Calculated properties

crystal	symmetry	theory	result	expt.
FeNi2	I4/mmm	DFT (r2SCAN)	energy above hull 50 meV/atom; cohesive energy 4.73 eV/atom; states at Fermi level 0.61 per eV per atom; unenhanced Sommerfeld coefficient 4.32 mJ/(mol K²); density 8.76 g/cm³	FeNi2 (awaruite, Pm-3m): density = 8.1 g/cm³ (natural mineral, specific gravity, minor Co, S and SiO2)
cubic intermetallic MoNi3	Pm-3m	PBEsol+DMFT	electronic heat capacity coefficient γ 36.164 mJ/(mol K²)	-